Computed values

r2SCAN + SOC gives Cr₃NiSb₄ [P3̄m1] a hardness parameter κ of 2.18, a theoretical limit of the magnetic energy product (BH)_max of 20 kJ/m³ and a spin part of the magnetisation of 0.32 T.
MS2 predicts that hcp Zn [P63/mmc] has a G_iso of 47.3 GPa, an effective isotropic Young modulus Y of 120 GPa, an isotropic Poisson ratio ν of 0.270, an elastic stiffness c11 of 220 GPa and an elastic stiffness c12 of 60.4 GPa. In experiments on it, the shear modulus is 37.3 GPa (hcp), the Young's modulus is 97 GPa (hcp, commercial purity), the Poisson's ratio is 0.249 (A3), the C11 is 163.68 GPa (single crystal, 295 K) and the C12 is 34.2 GPa (hcp, single crystal, 298 K).
sX-LDA gives LaAuSe [P4/nmm] (remark: doubtful: the gap is so narrow that the bands may be crossed or inverted) a computed minimum direct band gap of 1.527 eV.
r2SCAN gives the (110) surface of CaF2-type CoSi₂ (top layer a half layer of CoSi₂, then CoSi₂) a tensile surface stress τ averaged over in-plane directions of 1.3 N/m.
r2SCAN predicts that Ni5Al2Ge [I4/mmm] has a ΔEf of -0.40 eV per atom.
r2SCAN gives Ca₂(BO₃)Cl [P2₁/c] a magnetic moment per atom of 0.00 μB per atom.
r2SCAN predicts that Ag₄In [I4/m] has a bulk modulus K of 94 GPa.
r2SCAN gives Y2Al3 [Immm] a volume-normalised absorption cross-section of a small spherical particle in water over 400–700 nm of 15 μm²/μm³ and a volume-normalised absorption cross-section of a small spherical particle in water over 700–1350 nm of 5.4 μm²/μm³.